Simulation summary

DFT (r2SCAN) predicts that Ca6Zn2Ga (Immm) has an E_hull of 35 meV per atom, an E_coh per atom of 2.25 eV/atom, a density of states at the Fermi level of 0.56 per eV per atom, a bare Sommerfeld coefficient of 11.79 mJ/(mol K²) and a crystallographic density Dx of 2.68 g/cc.

DFT (r2SCAN) predicts that SrMg2Pt (Cmcm) has a constant-volume heat capacity at 50 K of 37.6 J/(mol K), a constant-volume heat capacity at 100 K of 68.4 J/(mol K), a constant-volume heat capacity at 200 K of 89.2 J/(mol K), a constant-volume heat capacity at 298 K of 94.8 J/(mol K), a constant-volume heat capacity at 600 K of 98.4 J/(mol K) and a constant-volume heat capacity at 1000 K of 99.2 J/(mol K).

DFT (r2SCAN) predicts that Sr2MgZn2 (Immm) has an E_hull of 16 meV per atom, an E_coh per atom of 1.82 eV/atom, a density of states at the Fermi level of 0.51 per eV per atom, a bare Sommerfeld coefficient of 6.00 mJ/(mol K²) and a crystallographic density Dx of 3.80 g/cc.

r2SCAN+U predicts that ZnCoO3 (C2/c) has a constant-volume heat capacity at 50 K of 11.0 J/(mol K), a constant-volume heat capacity at 100 K of 32.0 J/(mol K), a constant-volume heat capacity at 200 K of 68.0 J/(mol K), a constant-volume heat capacity at 298 K of 90.0 J/(mol K), a constant-volume heat capacity at 600 K of 114.0 J/(mol K) and a constant-volume heat capacity at 1000 K of 120.5 J/(mol K).